Simulation summary

Crystal & Space group & Theory & Remark & Result \\
\hline
Cs3Ag3P2 & R-3m & r2SCAN & - & cell volume (hexagonal axes) 764.6 Å³; number of formula units Z 3; volume per atom 31.86 Å³ \\
Be₂O₈P₂V & P3̄, no. 147 & r2SCAN+U & - & cell volume (13 atoms) 132.6 Å³ \\
Ba₂NiSi₂Zn₃ & P3m1, no. 156 & r2SCAN & - & cell volume 181.5 Å³; number of formula units Z 1 \\
BaCuGe₂ & Cmcm, no. 63 & r2SCAN & - & cell volume 363.4 Å³; number of formula units Z 4 \\
CoAg3C6P6 & P-31m & LDA & doubtful: it relaxed to a cell whose proportions differ from the given one's by over 8% & cell volume 302.3 Å³; number of formula units Z 1; volume per atom 18.89 Å³ \\
As₂BaMnO₈ & C2/m, no. 12 & HSE06 & not the ground state & cell volume (Z = 2) 338.5 Å³ \\
BMgNaO₃ & C2/c, no. 15 & r2SCAN & - & cell volume 237.4 Å³; number of formula units Z 4; volume per atom 9.890 Å³ \\
C₂HgN₂S₂ & C2/m, no. 12 & LDA & - & cell volume 238.4 Å³; number of atoms in the cell 14 \\
Ni₂Si₂TaTi & Amm2, no. 38 & r2SCAN & - & cell volume 162.6 Å³; number of formula units Z 2 \\
Au₄Cu₅Zn & C2/m, no. 12 & PBEsol & - & cell volume 278.1 Å³; number of atoms in the cell 20; volume per atom 13.90 Å³ \\
Cd₄SeTe₃ & P4̄3m, no. 215 & PBEsol & - & cell volume 258.6 Å³; number of formula units Z 1 \\
AgZn2InSe3S & P1 & r2SCAN+rVV10 & - & cell volume (8 atoms) 191.5 Å³ \\
O₂PbSSn & Amm2, no. 38 & PBE & - & cell volume (10 atoms) 176.4 Å³ \\
Ba₃O₁₅Sr₂Ti₅ & C2/m, no. 12 & revTPSS & - & cell volume 623.0 Å³; number of atoms in the cell 50; volume per atom 12.46 Å³ \\
β-potassium borohydride & - & SCAN & - & cell volume (Z = 2) 141.0 Å³; volume per atom 11.75 Å³ \\
AsLiSSe & Cm, no. 8 & optPBE-vdW & - & cell volume 170.4 Å³; number of formula units Z 2 \\